Simulation summary

Within r²SCAN, Au2In [I4/mmm] is found to have a unit cell volume of 116.3 Å³, a number of atoms in the cell of 6 and a volume per atom of 19.39 Å³.
Within rigid-ion Morse (force field), TiO2 [P63/mmc] is found to have a unit-cell volume (12 atoms) of 279.3 Å³ and a volume per atom of 23.27 Å³.
Within WC, CaRu2Sb2 [I4/mmm] is found to have a volume of the conventional unit cell of 217.6 Å³, a number of atoms in the cell of 10 and a volume per atom of 21.76 Å³.
Within r²SCAN, double perovskite Ba2NiO6W is found to have a unit cell volume (40 atoms) of 526.4 Å³.
Within HSE, Au2Ag2In [C2/c] is found to have a unit cell volume (20 atoms) of 366.6 Å³.
Within r²SCAN, Ir2Ni [Immm] is found to have a volume of the conventional unit cell of 78.22 Å³ and a number of atoms in the cell of 6.
Within r²SCAN, Cs2FH5RbY [I4mm] is found to have a unit cell volume (20 atoms) of 468.0 Å³.
S2Sc2Se [Fdd2] was studied in GGA-PBEsol, where its unit cell volume equals 1709 Å³ and its number of atoms in the cell equals 80.
GaMg2O6Pd [R3] was studied in r²SCAN, where its volume of the conventional unit cell (hexagonal axes) equals 303.9 Å³ and its number of atoms in the cell equals 30.
Within PBE+D3, CsCl-type AuY is found to have a unit cell volume of 45.08 Å³, a number of atoms in the cell of 2 and a volume per atom of 22.54 Å³.
Sc7Te10 [P21/m] was studied in r2SCAN+rVV10, where its volume of the unit cell (Z = 2) equals 997.2 Å³ and its volume per atom equals 29.33 Å³.
Ba2Hg7Te8 [P422] was studied in r²SCAN, where its unit-cell volume (Z = 1) equals 584.6 Å³.
Within MACE-MPA-0 (machine-learned potential), NbS5Ta [Cm] is found to have a unit cell volume of 375.5 Å³ and a number of formula units Z of 2.
TiOF2 [I41] was studied in r²SCAN, where its cell volume (32 atoms) equals 594.9 Å³ and its volume per atom equals 18.59 Å³.
Within GGA-PBEsol, BaCa2La4O10Sr [I422] is found to have a unit-cell volume (36 atoms) of 577.9 Å³ and a volume per atom of 16.05 Å³.
spinel Cr2MnS4 [Fd-3m] was studied in r²SCAN, where its unit cell volume equals 1032 Å³, its number of atoms in the cell equals 56 and its volume per atom equals 18.42 Å³.
Within GGA-PBE, CoCu [P2/m] is found to have a volume of the conventional unit cell (Z = 3) of 68.68 Å³.
Y4AgZn [P4/mmm] was studied in r²SCAN, where its conventional cell volume (Z = 1) equals 162.3 Å³ and its volume per atom equals 27.04 Å³.
Within LAK, Al3PAsSb [P3m1] is found to have a cell volume V (6 atoms) of 148.8 Å³.
Within Stillinger-Weber (force field), Zn8Se4Te3S [R3m] is found to have a conventional cell volume (hexagonal axes) of 1183 Å³ and a number of formula units Z of 3.
Within GGA-PBEsol, CHf2N [R-3m] is found to have a unit cell volume (hexagonal axes, 12 atoms) of 142.1 Å³ and a volume per atom of 11.84 Å³.
Within r2SCAN+rVV10, NdGaSb2 [I-42d] is found to have a volume of the unit cell of 849.3 Å³ and a number of formula units Z of 8.
CdHgSSe [R3m] was studied in HSEsol, where its cell volume V (hexagonal axes) equals 317.4 Å³ and its number of formula units Z equals 3.
Within GFN1-xTB (tight binding), ordered Ge0.375Sn0.375Si0.25 [Cm] is found to have a cell volume V (16 atoms) of 422.3 Å³.
Within r2SCAN+rVV10, Al2SbAs [C2] is found to have a volume of the conventional unit cell of 824.3 Å³ and a number of atoms in the cell of 32.
Within HSE, O8Si2SnZn3 [C2/m] is found to have a volume of the unit cell of 360.0 Å³ and a number of formula units Z of 2.
Within optB86b-vdW, La5Si3 [I4/mcm] is found to have a unit cell volume of 870.4 Å³ and a number of formula units Z of 4.
Within GGA-PBEsol, CaPbSn4 [Immm] is found to have a unit cell volume of 323.2 Å³, a number of atoms in the cell of 12 and a volume per atom of 26.93 Å³.
AuCu [P-6m2] was studied in MACE-MPA-0 (machine-learned potential), where its conventional cell volume (Z = 1) equals 30.83 Å³.
Within GGA-PBE, BFe2Sb [P21] is found to have a cell volume of 111.6 Å³, a number of atoms in the cell of 8 and a volume per atom of 13.95 Å³.
Within GGA-PBE, B3CMn [P21/c] is found to have a cell volume of 144.0 Å³ and a number of formula units Z of 4.
Within PET-OMAD-S (machine-learned potential), PbPtS3Se [C2/m] is found to have a unit cell volume of 574.0 Å³, a number of formula units Z of 4 and a volume per atom of 23.91 Å³.